DFT results

Within r2SCAN, Ta2Fe5AlB2 (P4/mbm) is found to have a mass per unit volume of 10.7 g cm⁻³. Ge1 Li3 Mg1 P3 (Cc) was studied in r2SCAN, where its mass per unit volume equals 2.38 g cm⁻³, its energy above the lowest-energy combination of other phases equals 44 meV atom⁻¹ and its E_coh per atom equals 3.17 eV atom⁻¹. Within r2SCAN+rVV10, Ge0.49S0.51 glass (remark: a learned potential made the glass) is found to have a dens. of 3.67 g cm⁻³. Ag1 Se5 Sn4 (I4/m) was studied in r2SCAN+rVV10, where its mass per unit volume equals 6.46 g cm⁻³, its energy above the lowest-energy combination of other phases equals 35 meV atom⁻¹, its E_coh per atom equals 3.45 eV atom⁻¹ and its total DOS at the Fermi energy equals 0.29 per eV per atom. Ge0.31Se0.46S0.23 glass was studied in r2SCAN+rVV10 (remark: a learned potential made the glass), where its mass density ρm equals 3.552 g cm⁻³, its E equals 14.080 GPa, its average number of nearest neighbors per atom equals 2.623, its mean bond distance equals 2.326 Å and its energy of formation equals -0.218 eV atom⁻¹. Ba2 Cu2 F2 Se1 Te1 (P4mm) was studied in r2SCAN, where its mass per unit volume equals 6.17 g cm⁻³. Within r2SCAN, B1 Co4 Ni1 (Cmcm) is found to have a mass per unit volume of 8.45 g cm⁻³, an energy above the lowest-energy combination of other phases of 69 meV atom⁻¹, an E_coh per atom of 5.01 eV atom⁻¹ and a total DOS at the Fermi energy of 0.68 per eV per atom. Within r2SCAN, Mn2Cu2ZnAl (C2/m) is found to have a mass per unit volume of 6.63 g cm⁻³, an energy above the lowest-energy combination of other phases of 24 meV atom⁻¹, an E_coh per atom of 3.39 eV atom⁻¹ and a total DOS at the Fermi energy of 0.47 per eV per atom. Mg3 Se2 Te1 (Imm2) was studied in r2SCAN+rVV10, where its mass per unit volume equals 3.51 g cm⁻³, its energy above the lowest-energy combination of other phases equals 27 meV atom⁻¹ and its E_coh per atom equals 3.52 eV atom⁻¹. Within r2SCAN+rVV10, Bi1 In3 S6 (P21/m) is found to have a mass per unit volume of 5.37 g cm⁻³, an energy above the lowest-energy combination of other phases of 25 meV atom⁻¹ and an E_coh per atom of 3.57 eV atom⁻¹. F7 La1 Zr1 (C2/m) was studied in r2SCAN+rVV10, where its mass per unit volume equals 4.79 g cm⁻³ and its E_coh per atom equals 5.94 eV atom⁻¹. Within r2SCAN+rVV10, amorphous Ge44Si22Se34 (remark: a learned potential made the glass) is found to have a mass density ρm of 4.392 g cm⁻³, an E of 53.431 GPa, an average number of nearest neighbors per atom of 3.333, a mean bond distance of 2.425 Å and an energy of formation of -0.041 eV atom⁻¹. Within r2SCAN+rVV10, ordered InTe0.5Se2.5 (P3m1) is found to have a mass per unit volume of 5.68 g cm⁻³, an energy above the lowest-energy combination of other phases of 10 meV atom⁻¹ and an E_coh per atom of 3.08 eV atom⁻¹. Sc(TeO3)F (Pnna) was studied in r2SCAN, where its mass per unit volume equals 4.48 g cm⁻³. Within r2SCAN, non-crystalline W0.75Al0.18Ta0.07 (remark: a learned potential made the glass; some cells are partly ordered) is found to have a dens. of 15.9 g cm⁻³. NaSbS2 (C2/m) was studied in r2SCAN+rVV10, where its mass per unit volume equals 3.79 g cm⁻³, its energy above the lowest-energy combination of other phases equals 22 meV atom⁻¹ and its E_coh per atom equals 3.31 eV atom⁻¹. Experiment gives NaSbS2 (β, NaCl type, high-temperature modification, Fm-3m) a density of 3.6 g/cm³ (X-ray density). Within r2SCAN+rVV10, aluminum silicon oxynitride glass (Si/(Al+Si) = 0.42, N/(N+O) = 0.18) (remark: a learned potential made the glass) is found to have a dens. of 2.83 g cm⁻³. Cu2 Hf1 Zn1 (P4/mmm) was studied in r2SCAN, where its mass per unit volume equals 10.28 g cm⁻³, its average distance from each atom to its closest neighbor equals 2.719 Å and its avg. NN distance at the Cu site (12 neighbors) equals 2.776 Å. Be2 Ca3 Cu2 P4 (P-3m1) was studied in PBEsol, where its mass per unit volume equals 3.423 g cm⁻³, its average distance from each atom to its closest neighbor equals 2.421 Å, its lattice constant a equals 3.896 Å, its c lattice constant equals 14.36 Å and its avg. NN distance at the Be site (4 neighbors) equals 2.298 Å. Within r2SCAN, Al14 P8 Te9 (P21) is found to have a mass per unit volume of 3.24 g cm⁻³, an energy above the lowest-energy combination of other phases of 41 meV atom⁻¹ and an E_coh per atom of 3.77 eV atom⁻¹. FeTa3S6 (P6322) was studied in r2SCAN+rVV10, where its mass per unit volume equals 7.53 g cm⁻³, its energy above the lowest-energy combination of other phases equals -13 meV atom⁻¹, its E_coh per atom equals 6.02 eV atom⁻¹ and its total DOS at the Fermi energy equals 0.34 per eV per atom. Within r2SCAN, Al1 Ga3 La2 N6 (P1) is found to have a mass per unit volume of 6.01 g cm⁻³, an energy above the lowest-energy combination of other phases of 48 meV atom⁻¹ and an E_coh per atom of 5.13 eV atom⁻¹. Within r2SCAN, CdHfO3 (R-3) is found to have a mass per unit volume of 8.57 g cm⁻³, an energy above the lowest-energy combination of other phases of 25 meV atom⁻¹ and an E_coh per atom of 5.95 eV atom⁻¹. Ag1 I5 In4 (R-3m) was studied in HSE06, where its mass per unit volume equals 5.002 g cm⁻³, its average distance from each atom to its closest neighbor equals 3.390 Å, its lattice constant a equals 4.768 Å, its c lattice constant equals 60.78 Å and its avg. NN distance at the Ag site (6 neighbors) equals 3.168 Å. Ga1 Zr3 (Pm-3n) was studied in r2SCAN, where its mass per unit volume equals 6.855 g cm⁻³, its average distance from each atom to its closest neighbor equals 2.831 Å, its lattice constant a equals 5.500 Å and its avg. NN distance at the Zr site (14 neighbors) equals 3.196 Å. Within r2SCAN, MnNi (Imma) is found to have a mass per unit volume of 7.63 g cm⁻³, an energy above the lowest-energy combination of other phases of 34 meV atom⁻¹, an E_coh per atom of 4.20 eV atom⁻¹ and a total DOS at the Fermi energy of 0.36 per eV per atom. Zr3Co8Zn (R3m) was studied in r2SCAN, where its mass per unit volume equals 8.33 g cm⁻³. Within r2SCAN+rVV10, amorphous Bi55Al23Nb22 oxide (remark: a learned potential made the glass) is found to have a mass density ρm of 6.710 g cm⁻³, an E of 65.774 GPa, an avg. CN of cations of 5.216, a mean bond distance of 2.128 Å and an energy of formation of -2.167 eV atom⁻¹. Within r2SCAN, Sb2 V1 (I4/mcm) is found to have a mass per unit volume of 7.62 g cm⁻³, an energy above the lowest-energy combination of other phases of 105 meV atom⁻¹, an E_coh per atom of 3.34 eV atom⁻¹ and a total DOS at the Fermi energy of 0.46 per eV per atom. BiAl2Se5 (P-1) was studied in r2SCAN+rVV10, where its mass per unit volume equals 4.80 g cm⁻³, its energy above the lowest-energy combination of other phases equals 86 meV atom⁻¹ and its E_coh per atom equals 3.62 eV atom⁻¹. Sb1 Te3 Y2 (P-4m2) was studied in r2SCAN+rVV10, where its mass per unit volume equals 6.65 g cm⁻³, its energy above the lowest-energy combination of other phases equals 55 meV atom⁻¹ and its E_coh per atom equals 4.52 eV atom⁻¹. Within r2SCAN, UO3 (P212121) is found to have a mass per unit volume of 8.80 g cm⁻³, an energy above the lowest-energy combination of other phases of 17 meV atom⁻¹ and an E_coh per atom of 6.71 eV atom⁻¹. In the lab, it shows a density of 8.85 g/cm³ (η, X-ray).